Compound & Space group & Case & Method & Remark & Result \\
\hline
VIr3(111)/PtS2(0001) & - & - & r2SCAN+rVV10 & this method failed a lab check: work of separation & separation work 1.93 J/m2 \\
Ba5 O14 V5 (01-11) & P-3m1, No. 164 & top layer Ba, then O, from the bulk band edges & HSE06 & - & VBM depth below vacuum 2.38 eV \\